DFT results

Formula & Space group & Case & Functional & Remark & Result & observed \\
\hline
Mg3Cd3S4Te2 & P3m1 & neutral Cd vacancy (next to 3 S and 1 Te), 48-atom cell, from the pure elements & r²SCAN+D4 & doubtful: it includes the strain energy of another functional's geometry & formation enthalpy 3.13 eV & - \\
Cu-Ni-Sn compound CuNiSn & P4/nmm, no. 129 & - & MACE-MPA-0 (machine-learned potential) & - & GH 24.45 GPa; Young's modulus (Voigt–Reuss–Hill average) 67.75 GPa; single-crystal elastic constant C11 130.4 GPa; single-crystal elastic constant C12 67.21 GPa; single-crystal elastic constant C13 80.09 GPa; single-crystal elastic constant C33 194.8 GPa & - \\
CGeLaZn2 & Cmcm, no. 63 & -0.8% biaxial strain in the (001) plane & WC & - & D(E) averaged from about 0.2 eV below to about 0.2 eV above EF 0.420 states/eV per atom & - \\
erbium manganese carbide Er10Mn13C18 & I-43m, no. 217 & - & r²SCAN & 4f moments left out & slope of ln(magnetic moment) vs. ln(volume) 2.61; bulk modulus B 151 GPa & - \\
marcasite-type N2Ru & - & at 6 GPa & r²SCAN & - & cell volume per atom 8.8 A^3/atom & - \\
SnGe3Se3Te & Pm & - & LDA & - & CBM effective mass 0.43 m_e & - \\
BPS4 & P222, no. 16 & - & r²SCAN+rVV10 & - & hull distance 12 meV atom⁻¹; cohesive energy (E_coh) 4.05 eV/atom; mass per unit volume 2.22 g/cm³ & BPS4 (α, orthorhombic, I222): density = 1.98 g/cm³ (experimental, not X-ray) \\
CaPS3 & R-3, no. 148 & 2D form, 1 layer & HSE06+D3 & - & VBM depth below vacuum 7.56 eV & - \\